First-principles data

[optB86b-vdW] ZrSe5 (space group Cmcm): density = 5.14 g cm⁻³, energy above the convex hull of competing phases = 19 meV per atom, DOS(E_F) = 0.01 per eV per atom
[r2SCAN] BeCdZn2Se4 (space group R3m): density = 5.180 g cm⁻³, mean nearest-neighbor separation = 2.395 angstrom, unit cell dimension a = 3.986 angstrom, c-axis lattice parameter = 39.71 angstrom, average of the 4 shortest interatomic distances from the Se site = 2.460 angstrom
[r2SCAN+rVV10] amorphous As39Te34S27 (remark: a learned potential made the glass): density = 4.509 g cm⁻³, E = 18.027 GPa, average atomic coordination = 2.427, average bond length d_avg = 2.492 angstrom, formation energy per atom (E_form) = 0.035 eV per atom
[r2SCAN] Be4Se3O (space group Amm2): density = 4.026 g cm⁻³, mean nearest-neighbor separation = 1.952 angstrom, unit cell dimension a = 3.463 angstrom, cell parameter along the b axis = 8.531 angstrom, c-axis lattice parameter = 8.068 angstrom, average of the 4 shortest interatomic distances from the O site = 1.820 angstrom
[r2SCAN] KSr2ThRhZn3 (space group P3m1): density = 4.61 g cm⁻³, energy above the convex hull of competing phases = 66 meV per atom, atomisation energy per atom = 2.86 eV per atom, DOS(E_F) = 0.84 per eV per atom
[a learned potential] SiO2-Ta2O5-MgO-TiO2 glass (19.8 mol% Ta2O5, 15.6 mol% MgO and 6 mol% TiO2, balance SiO2): density = 4.122 g cm⁻³, number density (ρ_N) = 67.508 atoms/nm³, mean cation coordination number = 4.585
[r2SCAN+rVV10] kesterite-type Cu2ZnSiTe4: density = 5.80 g cm⁻³, atomisation energy per atom = 3.31 eV per atom [measured: Cu2ZnSiTe4 (stannite, I-42m): density = 5.77 g/cm³ (300 K, X-ray)]
[r2SCAN] K3Ta2TcO8F (space group Cmcm): density = 6.16 g cm⁻³, energy above the convex hull of competing phases = 39 meV per atom, atomisation energy per atom = 5.86 eV per atom
[r2SCAN+U] NH4NiGa2(PO4)3·2H2O (space group C2/c): density = 3.13 g cm⁻³
[HSE06] Ba2PdS (space group R-3m): density = 5.056 g cm⁻³, mean nearest-neighbor separation = 3.221 angstrom, unit cell dimension a = 4.544 angstrom, c-axis lattice parameter = 22.77 angstrom, average of the 6 shortest interatomic distances from the S site = 3.204 angstrom
[r2SCAN+rVV10] ordered Hg0.5Cd0.5S (space group P2_1/m) (remark: elastically unstable): density = 6.46 g cm⁻³
[r2SCAN+rVV10] Ti3NbP5 (space group P2_1/m): density = 4.61 g cm⁻³, energy above the convex hull of competing phases = 68 meV per atom, atomisation energy per atom = 5.45 eV per atom, DOS(E_F) = 0.60 per eV per atom